Computed values

The (100) surface of Cu2PtO5 [C2/c] (ending in O over Cu) was studied in DFT-r2SCAN, where its moment within spheres of topmost atoms (O) equals 0.38 μB.

the B₂FeInO₆(01-12) surface [R-3] (a half layer of O termination above a half layer of B₂O₂, a half layer of O and FeIn) was studied in r2SCAN+U, where its moment within spheres of topmost atoms (Fe) equals 3.90 μB.

Within DFT-r2SCAN, the C15b Ni₅Zr(100) surface (a half layer of Ni termination above 2 Ni) is found to have a moment within spheres of topmost atoms (Ni) of 0.74 μB.

Within DFT-r2SCAN, the beta-FeHTi(101) surface [Pmma] (a half layer of Ti₂H termination above Fe) is found to have a moment within spheres of topmost atoms (Fe) of 1.90 μB.

the FeIr₂O₁₂Sr₆(100) surface [C2/m] (a half layer of Fe termination above Sr) was studied in DFT-r2SCAN, where its moment within spheres of topmost atoms (Fe) equals 3.18 μB and its moment within spheres of topmost atoms (Ir) equals 0.72 μB.

the MoNbO₄(010) surface [Cmmm] (O termination above NbMoO₂) was studied in r2SCAN+U, where its moment within spheres of topmost atoms (Mo) equals 1.61 μB.

Within r2SCAN+U, the NiO₆P₂(110) surface [C2/c] (Ni termination above a half layer of Ni and O) is found to have a moment within spheres of topmost atoms (Ni) of 1.65 μB.

Within DFT-r2SCAN, the B₂CrNb₂(201) surface [P4/mbm] (B termination above Nb) is found to have a moment within spheres of topmost atoms (Cr) of 2.23 μB.